Simulation summary

Formula	Space group	Theory	Energy above hull (E$_{hull}$) [meV per atom]	Cohesive energy per atom [eV/atom]	Fermi-level density of states [per eV per atom]	Bare Sommerfeld coefficient [mJ/(mol K²)]	Mass density [g/cm³]	Energy of formation including the spin-orbit interaction [eV/atom]
Sc6CBi2	Fm-3m	r2SCAN	68	4.61	0.58	12.33	6.08	-0.549